DFT results

* Nb6WC2N5 in P1, neutral nitrogen antisite on the carbon site (next to 6 Nb), 28-atom supercell, elemental reference states: DFT (LDA) (remark: doubtful: it includes the strain energy of another functional's geometry) formation energy -2.89 eV